tetragonal MgZrCoIn (P4/nmm, no. 129) | DFT-PBEsol | unit cell volume: 143.0 Å³ | number of formula units Z: 2
monoclinic GeB2O5 (P21, no. 4) | DFT-HSE06 | cell volume V: 318.4 Å³ | number of atoms in the cell: 32
rhombohedral Mg13RuRh6Cu21In (R3, no. 146) | DFT-r2SCAN | cell volume V (hexagonal axes): 1827 Å³ | number of formula units Z: 3 | volume per atom: 14.50 Å³
tetragonal magnesium cobalt hydride (I4mm, no. 107) | DFT-r2SCAN | unit cell volume: 127.4 Å³ | number of formula units Z: 2 | volume per atom: 7.960 Å³
trigonal Mn2AlN3 (P3m1, no. 156) | r2SCAN+rVV10 | cell volume (Z = 1): 63.84 Å³
Pb4SnS2Se3 (R-3m) | PET-OMat-S (machine-learned potential) | volume of the conventional unit cell (hexagonal axes): 851.7 Å³ | number of atoms in the cell: 30
tetragonal Ti4MoC4 (I4/m, no. 87) | DFT-r2SCAN | unit cell volume: 200.9 Å³ | number of atoms in the cell: 18
CrSnF7 (P21/c) | DFT-r2SCAN | unit cell volume (36 atoms): 453.2 Å³ | volume per atom: 12.59 Å³
tetragonal HgCdSi2P4 (I-4, no. 82) | DFT-HSE06 | unit cell volume (16 atoms): 338.7 Å³
rhombohedral In3Al2P4Sb (R3m, no. 160) | HSE03 | volume of the unit cell (hexagonal axes): 756.6 Å³ | number of formula units Z: 3 | volume per atom: 25.22 Å³
tetragonal Mn4MoN5 (I4/m, no. 87) | DFT-r2SCAN | unit-cell volume (20 atoms): 189.6 Å³ | volume per atom: 9.480 Å³
Zr3InN (Pm-3m) | r2SCAN+rVV10 | unit-cell volume (Z = 1): 90.90 Å³
tetragonal Nb2MoRu4Ag (P4/mmm, no. 123) | MACE-MPA-0 (machine-learned potential) | unit-cell volume: 124.9 Å³ | number of atoms in the cell: 8
HgTe (F-43m) | DFT-r2SCAN | cell volume (Z = 4): 283.4 Å³
orthorhombic nickel molybdate (Cmcm, no. 63) | DFT-r2SCAN | volume of the unit cell (Z = 4): 299.9 Å³
rhombohedral In4GaPSb4 (R3m, no. 160) | DFT-r2SCAN | cell volume V (hexagonal axes): 966.9 Å³ | number of atoms in the cell: 30 | volume per atom: 32.23 Å³
MnPd2Ga (Fm-3m) | DFT-r2SCAN | volume of the conventional unit cell (16 atoms): 233.8 Å³
tetragonal MgAl2GeN4 (I-4, no. 82) | AM05 | unit cell volume: 179.4 Å³ | number of formula units Z: 2
orthorhombic CoPtPd2 (Pmm2, no. 25) | MACE-MPA-0 (machine-learned potential) | conventional cell volume: 58.13 Å³ | number of formula units Z: 1
rhombohedral ordered Mg0.5Zn0.5O (R-3m, no. 166) | HSEsol | unit cell volume (hexagonal axes): 111.4 Å³ | number of atoms in the cell: 12
orthorhombic In2CrS4 (Imma, no. 74) | DFT-r2SCAN | cell volume V (28 atoms): 611.2 Å³ | volume per atom: 21.83 Å³
monoclinic VMoAs4 (Cm, no. 8) | DFT-r2SCAN | unit cell volume (12 atoms): 198.7 Å³
tetragonal Cs2InCrI5Cl (I4mm, no. 107) | MACE-MPA-0 (machine-learned potential) (remark: not the ground state) | unit-cell volume (Z = 2): 857.8 Å³
InGe2SbSe5 (P3m1) | rVV10 | unit cell volume: 237.1 Å³ | number of atoms in the cell: 9
tetragonal UCoGa5 (P4/mmm, no. 123) | DFT (LDA) | unit cell volume (7 atoms): 112.0 Å³
rhombohedral LuWN3 (R3c, no. 161) | TM | unit-cell volume (hexagonal axes): 362.8 Å³ | number of formula units Z: 6
orthorhombic CdS5 (Pmn21, no. 31) | PBE+D3(BJ) | volume of the unit cell: 333.0 Å³ | number of formula units Z: 2
WAlO4 (Cmmm) | rSCAN | volume of the unit cell: 118.4 Å³ | number of formula units Z: 2
orthorhombic InLi3O2 (Cmme, no. 67) | MACE-MPA-0 (machine-learned potential) (remark: doubtful: it relaxed to a cell whose proportions differ from the given one's by over 8%) | cell volume V: 362.1 Å³ | number of formula units Z: 4 | volume per atom: 15.09 Å³
trigonal Zr2Ni4ZnAl (P-3m1, no. 164) | r2SCAN+rVV10 | volume of the conventional unit cell (Z = 1): 113.9 Å³ | volume per atom: 14.24 Å³
monoclinic MgY2Zn2Cd2 (C2/m, no. 12) | DFT-r2SCAN | unit cell volume: 308.6 Å³ | number of formula units Z: 2
cubic Ba2ZnTcO6 (Fm-3m, no. 225) | DFT-r2SCAN | volume of the unit cell: 527.6 Å³ | number of formula units Z: 4